Substitutional Al on the Ge site in cesium hexachlorogermanate in Fm3̄m, No. 225 was studied in r2SCAN+rVV10 with HSE06 band edges, where its unpaired electron count at charge +1 equals 0.00, its unpaired electron count at charge 0 equals 1 and its unpaired electron count at charge -1 equals 0.00.
Within r²SCAN, Mg3Ag4Ga2 in C2/m is found to have a K0 of 72 GPa.
NiAuO₂ in R3̄m, No. 166 was studied in r2SCAN+U, where its Drude plasma frequency equals 4.36 eV, its √⟨v_F²⟩ equals 3.91 ×10⁵ m/s, its figure of merit ρ0λ equals 11.5 ×10⁻¹⁶ Ω m², its smallest principal plasma frequency equals 3.37 eV, its maximum Drude plasma frequency equals 4.77 eV and its ρλ product along the best axis equals 10.2 ×10⁻¹⁶ Ω m².
Within r²SCAN, Ca₂Rh₄PdSb₃ in P4̄m2, No. 115 is found to have a formation energy of -0.7 eV/atom.
Within r2SCAN+rVV10, K₂MgBr₃F in Immm, No. 71 is found to have a calculated smallest direct gap of 4.76 eV.
Within HSE06 + SOC, electrons in Bi₂Ge₃S₆ in C2/m, No. 12 is found to have a Seebeck coefficient at 900 K and a carrier concentration of 1e+18 cm⁻³ of -140 μV/K, a Seebeck coefficient at 900 K and a carrier concentration of 1e+19 cm⁻³ of -239 μV/K, a Seebeck coefficient at 900 K and a carrier concentration of 1e+20 cm⁻³ of -152 μV/K and a Seebeck coefficient at 900 K and a carrier concentration of 1e+21 cm⁻³ of -88 μV/K.
Within r2SCAN+rVV10, BaWO₄ (001) with a Ru (0001) overlayer is found to have an interfacial separation of 1.67 Å.
Within r2SCAN+rVV10, La3Ge3Cl2 in C2/m is found to have a closest Ge–Ge contact distance of 2.51 Å and a nearest-neighbour bond length d(La–Cl) of 2.89 Å.
LaY₂TaO₇ in Cmcm, No. 63 was studied in r²SCAN, where its hole polaron coupling constant (Froehlich alpha) equals 3.88, its hole polaron stabilization energy equals 288 meV, its effective mass of the hole polaron equals 5.3 mₑ and its effective longitudinal optical phonon frequency equals 70 meV.
Within r2SCAN+rVV10, BiSb₃ in Pmm2, No. 25 is found to have an interband part of Im ε(ω) at a photon energy of 0.5 eV of 126, an interband part of Im ε(ω) at a photon energy of 0.75 eV of 83, an interband part of Im ε(ω) at a photon energy of 1 eV of 73, an interband part of Im ε(ω) at a photon energy of 1.25 eV of 55, an interband part of Im ε(ω) at a photon energy of 1.5 eV of 48 and an interband part of Im ε(ω) at a photon energy of 2 eV of 46.
Zn₄S₂SeTe in P4̄m2, No. 115 was studied in GGA-PBEsol, where its average electron effective mass equals 0.12 mₑ.
Within r²SCAN, HfTiSi in P4/nmm, No. 129 is found to have an atomic volume of 17 A^3/atom.
Al₃AsSb₂ in P3m1, No. 156 (-2.4% biaxial strain in the (0001) plane) was studied in Hartree-Fock, where its calculated lowest direct bandgap equals 6.540 eV.
Sr2PtAg3Sn4 in P-4m2 was studied in r²SCAN, where its ρ equals 7.77 g/cm³.
Within r²SCAN, Li₂TaO₃ in Fddd, No. 70 is found to have an energy spacing of the two uppermost valence bands of 0.30 eV.
cesium chlorochromate in Pnma, No. 62 was studied in r²SCAN, where its averaged Cs self-IFC equals 27 N/m, its averaged Cr self-IFC equals 951 N/m, its averaged Cl self-IFC equals 95 N/m and its averaged O self-IFC equals 284 N/m.
Cu₄SnTe₄ in I4̄2m, No. 121 was studied in BLYP, where its electronic density of states near the Fermi level (within about 0.2 eV) equals 0.436 states/eV per atom.
Within r2SCAN+U+rVV10, Cs₃Hg₂MnCl₉ in R3̄m, No. 166 is found to have an ab-plane hole mass of 1.9 mₑ and a mh* along c of 6.6 mₑ.
In experiments on GeF2 (P212121), the formation enthalpy is -157.3 kcal/mol (single crystal, 298 K, fluorine bomb calorimetry). Within r2SCAN+rVV10, germanium difluoride in P2₁2₁2₁, No. 19 is found to have a formation energy of -2.2 eV/atom.
Ba₅Sn₂P₆ in Pbam, No. 55 was studied in r2SCAN+rVV10, where its calculated smallest direct gap equals 0.43 eV and its calculated band gap with SOC equals 0.42 eV.
Na3UI2Br6 in C2/m was studied in r2SCAN+U, where its E_VBM − E_VBM(opposite spin) equals 0.00 eV and its conduction band edge splitting ΔEc between spin channels equals 0.72 eV.
chromium(III) telluride(101̄1) surface in P3̄1c, No. 163 (terminated by half a layer of Cr over Te) was studied in r²SCAN, where its work function equals 5.0 eV.
Within rVV10, Fe₂Ga₂S₅ in P3̄m1, No. 164 (+2.4% uniaxial strain along [11-20]) (remark: not the ground state) is found to have a frequency of the lowest Γ-point optical mode (negative values denote imaginary frequencies) of 35.13 cm^-1.
Within GGA-PBEsol, Co₇PtNi₂ in P3m1, No. 156 is found to have a total magnetic moment per atom of 1.3 μB per atom.
Sb2Te3 on HfNBr was studied in HSE06 with r2SCAN's spin-orbit shift, where its calculated band gap of the bottom layer equals 2.97 eV and its calculated band gap of the top layer equals 0.718 eV.
Holes in Sr₂CaBi₂ in P3̄m1, No. 164 was studied in HSE06 + SOC, where its Seebeck coefficient at 300 K and a carrier concentration of 1e+18 cm⁻³ equals 370 μV/K, its Seebeck coefficient at 300 K and a carrier concentration of 1e+19 cm⁻³ equals 195 μV/K, its Seebeck coefficient at 300 K and a carrier concentration of 1e+20 cm⁻³ equals 73 μV/K and its Seebeck coefficient at 300 K and a carrier concentration of 1e+21 cm⁻³ equals 18 μV/K.
Within HSE, O on C's site next to O on C's site in C in Fd-3m is found to have a binding energy of the complex (positive means attraction) for p-type limit, EF = Ev of 3.83 eV, a binding energy of the complex (positive means attraction) for EF = Ev + Eg/2 of 4.90 eV, a binding energy of the complex (positive means attraction) for n-type limit, EF = Ec of 3.79 eV and a binding energy of the complex (positive means attraction) for neutral pair from neutral constituents of 4.90 eV.
Within r²SCAN, La₃FeGa₅ in P6̄2m, No. 189 is found to have a Drude plasma frequency of 1.57 eV, a √⟨v_F²⟩ of 2.15 ×10⁵ m/s, a figure of merit ρ0λ of 46.1 ×10⁻¹⁶ Ω m², a smallest principal plasma frequency of 1.49 eV, a maximum Drude plasma frequency of 1.73 eV and a ρλ product along the best axis of 38.5 ×10⁻¹⁶ Ω m².
CdGeAsSb in Cc, No. 9 (+2% biaxial strain in the (100) plane, other dimensions held) was studied in PET-OMat-S (machine-learned potential), where its frequency of the lowest Γ-point optical mode (negative values denote imaginary frequencies) equals 39.68 cm^-1.
gamma-zinc phosphate was studied in r2SCAN shifted to the HSE06 gap, where its n at 589 nm along the indicatrix axis 54° from the crystallographic c axis equals 1.63, its index of refraction for b-polarized light (589 nm) equals 1.67 and its principal refractive index at 589 nm (24° from a) equals 1.67.
Within r²SCAN, Ni5AlSi2 in Pbam is found to have a Drude plasma frequency of 3.88 eV, a √⟨v_F²⟩ of 3.68 ×10⁵ m/s, a figure of merit ρ0λ of 13.3 ×10⁻¹⁶ Ω m², a smallest principal plasma frequency of 3.50 eV, a maximum Drude plasma frequency of 4.55 eV and a ρλ product along the best axis of 11.0 ×10⁻¹⁶ Ω m².
Rb₂NaMoF₆ in Fm3̄m, No. 225 was studied in r2SCAN+U, where its band-gap shift per unit pressure equals 77.9 meV/GPa, its calculated bandgap volume deformation potential αV equals -3.58 eV, its calculated direct band gap deformation potential ∂Eg,dir/∂ln V equals -4.12 eV, its logarithmic volume derivative of the magnetic moment equals 0.01 and its B equals 46.0 GPa.